DFT results

hexagonal cadmium thorium molybdenum oxide CdThMo$_{3}$O$_{12}$ (space group P6$_{3}$/m) was studied in DFT (r2SCAN), where its mean net atomic charge of Cd from Bader analysis equals 1.43 e, its mean net atomic charge of Th from Bader analysis equals 2.99 e, its mean net atomic charge of Mo from Bader analysis equals 2.75 e and its mean net atomic charge of O from Bader analysis equals -1.06 e.
monoclinic intermetallic TaPd$_{4}$In (space group C2/m) was studied in DFT (r2SCAN), where its mean net atomic charge of Ta from Bader analysis equals 1.43 e, its mean net atomic charge of Pd from Bader analysis equals -0.53 e and its mean net atomic charge of In from Bader analysis equals 0.69 e.
monoclinic Rb$_{2}$KSbCl$_{6}$ (space group P2$_{1}$/c) was studied in r2SCAN+rVV10, where its mean net atomic charge of Rb from Bader analysis equals 0.87 e, its mean net atomic charge of K from Bader analysis equals 0.85 e, its mean net atomic charge of Sb from Bader analysis equals 1.71 e and its mean net atomic charge of Cl from Bader analysis equals -0.72 e.
Within r2SCAN+rVV10, triclinic C$_{12}$H$_{33}$F$_{12}$N$_{6}$NaO$_{12}$Si$_{2}$ (space group P$\bar{1}$) is found to have a mean net atomic charge of F from Bader analysis of -0.87 e.
Within DFT (r2SCAN), monoclinic intermetallic MgRh$_{2}$Zn$_{8}$ (space group C2/m) is found to have a mean net atomic charge of Mg from Bader analysis of 1.58 e, a mean net atomic charge of Rh from Bader analysis of -0.87 e and a mean net atomic charge of Zn from Bader analysis of 0.02 e.
Within DFT (r2SCAN), monoclinic intermetallic HfZrRh$_{2}$Bi$_{2}$ (space group Pm) is found to have a mean net atomic charge of Hf from Bader analysis of 1.67 e, a mean net atomic charge of Zr from Bader analysis of 1.61 e, a mean net atomic charge of Rh from Bader analysis of -1.35 e and a mean net atomic charge of Bi from Bader analysis of -0.29 e.
La2Ir4PdGe3 (space group P-4m2) was studied in DFT (r2SCAN), where its mean net atomic charge of La from Bader analysis equals 1.65 e, its mean net atomic charge of Ir from Bader analysis equals -0.97 e, its mean net atomic charge of Pd from Bader analysis equals -0.29 e and its mean net atomic charge of Ge from Bader analysis equals 0.29 e.
Within DFT (r2SCAN), orthorhombic intermetallic Ca$_{2}$Rh$_{2}$In (space group Immm) is found to have a mean net atomic charge of Ca from Bader analysis of 1.34 e, a mean net atomic charge of Rh from Bader analysis of -1.31 e and a mean net atomic charge of In from Bader analysis of -0.05 e.
Cs2CaTa6Cl18 (space group R-3) was studied in DFT (r2SCAN), where its mean net atomic charge of Cs from Bader analysis equals 0.89 e, its mean net atomic charge of Ca from Bader analysis equals 1.63 e, its mean net atomic charge of Ta from Bader analysis equals 1.44 e and its mean net atomic charge of Cl from Bader analysis equals -0.67 e.
Within DFT (r2SCAN), DyMgIn (space group P-62m) is found to have a mean net atomic charge of Dy from Bader analysis of 1.37 e, a mean net atomic charge of Mg from Bader analysis of 1.36 e and a mean net atomic charge of In from Bader analysis of -2.73 e.
Within DFT (r2SCAN), monoclinic intermetallic Co$_{2}$Ni$_{6}$Rh (space group C2/m) is found to have a mean net atomic charge of Co from Bader analysis of 0.26 e, a mean net atomic charge of Ni from Bader analysis of -0.02 e and a mean net atomic charge of Rh from Bader analysis of -0.38 e.
Zr3Ru2 (space group P4/mmm) was studied in DFT (r2SCAN), where its mean net atomic charge of Zr from Bader analysis equals 1.07 e and its mean net atomic charge of Ru from Bader analysis equals -1.61 e.
Y2MnNi3As4 (space group P-4m2) was studied in DFT (r2SCAN), where its mean net atomic charge of Y from Bader analysis equals 1.76 e, its mean net atomic charge of Mn from Bader analysis equals 0.61 e, its mean net atomic charge of Ni from Bader analysis equals -0.25 e and its mean net atomic charge of As from Bader analysis equals -0.85 e.
Within DFT (r2SCAN), orthorhombic zirconium nickel silicide Zr$_{2}$NiSi (space group Amm2) is found to have a mean net atomic charge of Zr from Bader analysis of 1.45 e, a mean net atomic charge of Ni from Bader analysis of -1.44 e and a mean net atomic charge of Si from Bader analysis of -1.46 e.
rhombohedral copper rhodium selenide CuRhSe$_{2}$ (space group R$\bar{3}$m) was studied in DFT (r2SCAN), where its mean net atomic charge of Cu from Bader analysis equals 0.33 e, its mean net atomic charge of Rh from Bader analysis equals 0.38 e and its mean net atomic charge of Se from Bader analysis equals -0.35 e.
monoclinic nickel platinum silicide NiPt$_{6}$Si$_{2}$ (space group C2/m) was studied in DFT (r2SCAN), where its mean net atomic charge of Ni from Bader analysis equals 0.25 e, its mean net atomic charge of Pt from Bader analysis equals -0.54 e and its mean net atomic charge of Si from Bader analysis equals 1.50 e.
orthorhombic scandium iron silicide Sc$_{6}$Fe$_{2}$Si (space group Immm) was studied in DFT (r2SCAN), where its mean net atomic charge of Sc from Bader analysis equals 1.14 e, its mean net atomic charge of Fe from Bader analysis equals -2.16 e and its mean net atomic charge of Si from Bader analysis equals -2.51 e.
tetragonal TlSb$_{4}$F$_{13}$ (space group I$\bar{4}$) was studied in DFT (r2SCAN), where its mean net atomic charge of Tl from Bader analysis equals 0.94 e, its mean net atomic charge of Sb from Bader analysis equals 2.24 e and its mean net atomic charge of F from Bader analysis equals -0.76 e.
Within r2SCAN+U+rVV10, monoclinic rubidium cobalt chloride Rb$_{2}$CoCl$_{5}$ (space group P2/m) is found to have a mean net atomic charge of Rb from Bader analysis of 0.88 e, a mean net atomic charge of Co from Bader analysis of 1.30 e and a mean net atomic charge of Cl from Bader analysis of -0.61 e.
Within r2SCAN+rVV10, triclinic C$_{18}$H$_{30}$F$_{2}$O$_{2}$P$_{2}$ (space group P$\bar{1}$) is found to have a mean net atomic charge of C from Bader analysis of -0.05 e, a mean net atomic charge of H from Bader analysis of 0.06 e, a mean net atomic charge of P from Bader analysis of 1.49 e, a mean net atomic charge of O from Bader analysis of -1.19 e and a mean net atomic charge of F from Bader analysis of -0.69 e.
Within r2SCAN+rVV10, SnAs2 (space group Pbam) is found to have a mean net atomic charge of Sn from Bader analysis of 0.70 e and a mean net atomic charge of As from Bader analysis of -0.35 e.
Within r2SCAN+rVV10, CsScGeS3 (space group P21/m) is found to have a mean net atomic charge of Cs from Bader analysis of 0.82 e, a mean net atomic charge of Sc from Bader analysis of 1.88 e, a mean net atomic charge of Ge from Bader analysis of 0.76 e and a mean net atomic charge of S from Bader analysis of -1.15 e.
Within DFT (r2SCAN), tetragonal intermetallic MoRhPt (space group I4mm) is found to have a mean net atomic charge of Mo from Bader analysis of 0.88 e, a mean net atomic charge of Rh from Bader analysis of -0.32 e and a mean net atomic charge of Pt from Bader analysis of -0.55 e.
Li3Ba2MgBi4 (space group P-4m2) was studied in r2SCAN+rVV10, where its mean net atomic charge of Li from Bader analysis equals 0.86 e, its mean net atomic charge of Ba from Bader analysis equals 1.27 e, its mean net atomic charge of Mg from Bader analysis equals 1.48 e and its mean net atomic charge of Bi from Bader analysis equals -1.65 e.
Within r2SCAN+rVV10, orthorhombic potassium sodium bromide K$_{3}$NaBr$_{4}$ (space group Cmmm) is found to have a mean net atomic charge of K from Bader analysis of 0.83 e, a mean net atomic charge of Na from Bader analysis of 0.89 e and a mean net atomic charge of Br from Bader analysis of -0.85 e.
RaPb2Br6 (space group P-31m) was studied in r2SCAN+rVV10, where its mean net atomic charge of Ra from Bader analysis equals 1.63 e, its mean net atomic charge of Pb from Bader analysis equals 1.22 e and its mean net atomic charge of Br from Bader analysis equals -0.68 e.
Within DFT (r2SCAN), rhombohedral hafnium zinc nitride Hf$_{2}$ZnN (space group R$\bar{3}$m) is found to have a mean net atomic charge of Hf from Bader analysis of 1.57 e, a mean net atomic charge of Zn from Bader analysis of -1.15 e and a mean net atomic charge of N from Bader analysis of -2.00 e.
Within DFT (r2SCAN), tetragonal yttrium tantalum platinum silicide Y$_{2}$TaPt$_{4}$Si$_{3}$ (space group P$\bar{4}$m2) is found to have a mean net atomic charge of Y from Bader analysis of 1.82 e, a mean net atomic charge of Ta from Bader analysis of 1.41 e, a mean net atomic charge of Pt from Bader analysis of -1.75 e and a mean net atomic charge of Si from Bader analysis of 0.65 e.
Within DFT (r2SCAN), tetragonal intermetallic VFePdPt (space group I$\bar{4}$m2) is found to have a mean net atomic charge of V from Bader analysis of 1.19 e, a mean net atomic charge of Fe from Bader analysis of 0.46 e, a mean net atomic charge of Pd from Bader analysis of -0.57 e and a mean net atomic charge of Pt from Bader analysis of -1.07 e.
Within r2SCAN+rVV10, orthorhombic rubidium lithium bismuth antimonide Rb$_{2}$Li$_{4}$BiSb (space group Pmm2) is found to have a mean net atomic charge of Rb from Bader analysis of 0.71 e, a mean net atomic charge of Li from Bader analysis of 0.85 e, a mean net atomic charge of Bi from Bader analysis of -2.39 e and a mean net atomic charge of Sb from Bader analysis of -2.44 e.
BaRhZn2Ge (space group P4/mmm) was studied in DFT (r2SCAN), where its mean net atomic charge of Ba from Bader analysis equals 1.15 e, its mean net atomic charge of Rh from Bader analysis equals -0.94 e, its mean net atomic charge of Zn from Bader analysis equals 0.05 e and its mean net atomic charge of Ge from Bader analysis equals -0.31 e.
Y3Ir2Ga2 (space group Pbcm) was studied in DFT (r2SCAN), where its mean net atomic charge of Y from Bader analysis equals 1.63 e, its mean net atomic charge of Ir from Bader analysis equals -1.93 e and its mean net atomic charge of Ga from Bader analysis equals -0.52 e.